Calculated properties

crystal & space group & theory & remark & result \\
\hline
As2O2Te & I4/mmm & hybrid DFT (HSE06) & - & volume of the conventional unit cell 155.1 Å³; number of atoms in the cell 10; volume per atom 15.51 Å³ \\
Hf$_2$CoNi$_6$ & C2/m, No. 12 & DFT-PBEsol & - & volume of the conventional unit cell 220.8 Å³; number of formula units Z 2 \\
CoOF & P212121 & r²SCAN+U & - & volume of the conventional unit cell 117.5 Å³; number of formula units Z 4 \\
CuTiF$_6$ & P4/mmm, No. 123 & r²SCAN+U & - & volume of the conventional unit cell (Z = 1) 122.2 Å³ \\
Mg2Hg3Te5 & F222 & DFT-PBEsol & - & volume of the conventional unit cell 1361 Å³; number of formula units Z 4 \\
HfFeIr$_6$ & Fm$\bar{3}$m, No. 225 & DFT-PBEsol & not the ground state & volume of the conventional unit cell 458.1 Å³; number of atoms in the cell 32 \\
BaSr$_2$WO$_6$ & F$\bar{4}$3m, No. 216 & DFT (r2SCAN) & - & volume of the conventional unit cell (Z = 4) 626.4 Å³ \\
Pb$_2$Sn$_4$SSe$_5$ & Cm, No. 8 & MACE-MPA-0 (machine-learned potential) & - & volume of the conventional unit cell (24 atoms) 674.2 Å³ \\
AgCuCdSnSe$_4$ & I$\bar{4}$, No. 82 & DFT-PBEsol & - & volume of the conventional unit cell (16 atoms) 408.3 Å³; volume per atom 25.52 Å³ \\
MgY$_3$O & Pm$\bar{3}$m, No. 221 & MACE-MPA-0 (machine-learned potential) & - & volume of the conventional unit cell (5 atoms) 113.8 Å³ \\
CsKPdICl$_3$ & Pm, No. 6 & DFT (r2SCAN) & - & volume of the conventional unit cell (7 atoms) 250.7 Å³ \\
HfFeRhIn & F$\bar{4}$3m, No. 216 & DFT (r2SCAN) & - & volume of the conventional unit cell 251.7 Å³; number of formula units Z 4 \\
MgCuAgI$_4$ & Aem2, No. 39 & PET-OMat-S (machine-learned potential) & - & volume of the conventional unit cell 1016 Å³; number of atoms in the cell 28 \\
Chevrel-phase Mo$_3$Te$_4$ & - & DFT-PBEsol & - & volume of the conventional unit cell (hexagonal axes) 1038 Å³; number of atoms in the cell 42; volume per atom 24.72 Å³ \\
La$_3$In$_5$O$_{12}$ & Ia$\bar{3}$d, No. 230 & hybrid DFT (HSE06) & - & volume of the conventional unit cell 2378 Å³; number of formula units Z 8 \\
Au4SnSb & P4mm & DFT-PBEsol & - & volume of the conventional unit cell 121.6 Å³; number of formula units Z 1 \\
Sr$_3$Mn$_2$FeO$_9$ & P3m1, No. 156 & MACE-MPA-0 (machine-learned potential) & - & volume of the conventional unit cell (15 atoms) 177.9 Å³; volume per atom 11.86 Å³ \\
BiGaO2S & P4mm & DFT (r2SCAN) & - & volume of the conventional unit cell (5 atoms) 80.94 Å³ \\
AgCuNiSn & F$\bar{4}$3m, No. 216 & DFT-PBEsol & - & volume of the conventional unit cell 237.1 Å³; number of formula units Z 4; volume per atom 14.82 Å³ \\
Ga$_2$PSb & Pmm2, No. 25 & SevenNet-0 (machine-learned potential) & - & volume of the conventional unit cell 396.5 Å³; number of formula units Z 4 \\
K$_5$ClI$_4$ & Immm, No. 71 & DFT (r2SCAN) & - & volume of the conventional unit cell 837.6 Å³; number of formula units Z 2 \\
Pt$_2$Te$_2$Se$_5$S$_3$ & P1, No. 1 & r²SCAN+D3(BJ) & - & volume of the conventional unit cell (12 atoms) 284.4 Å³ \\
CsCl-type RuGa & - & revTPSS & - & volume of the conventional unit cell (2 atoms) 26.74 Å³ \\
CaZrTa$_2$O$_2$N$_4$ & P1, No. 1 & DFT (r2SCAN) & - & volume of the conventional unit cell 123.4 Å³; number of atoms in the cell 10 \\
La$_3$Ni$_2$N$_3$P$_2$ & I4/mmm, No. 139 & HSE03 & - & volume of the conventional unit cell 306.7 Å³; number of formula units Z 2; volume per atom 15.33 Å³ \\
Ga3NAs2 & I-4m2 & DFT (r2SCAN) & - & volume of the conventional unit cell 220.9 Å³; number of formula units Z 2 \\
DyCuIn & P$\bar{6}$2m, No. 189 & DFT (r2SCAN) & - & volume of the conventional unit cell 186.3 Å³; number of atoms in the cell 9; volume per atom 20.70 Å³ \\
W$_2$Cu & P$\bar{3}$m1, No. 164 & hybrid DFT (HSE06) & - & volume of the conventional unit cell (Z = 1) 44.22 Å³ \\
ordered Mg$_{0.125}$Zn$_{0.875}$S & Pm, No. 6 & DFT-PBEsol & - & volume of the conventional unit cell (16 atoms) 314.7 Å³ \\
ScTaP$_2$ & P3m1, No. 156 & PET-MAD-S 1.6 (machine-learned potential) & - & volume of the conventional unit cell (16 atoms) 278.4 Å³ \\
VMo$_2$N$_3$ & R32, No. 155 & WC & - & volume of the conventional unit cell (hexagonal axes) 170.2 Å³; number of formula units Z 3 \\
RhAs3 & Im-3 & r²SCAN+rVV10 & - & volume of the conventional unit cell (32 atoms) 608.6 Å³ \\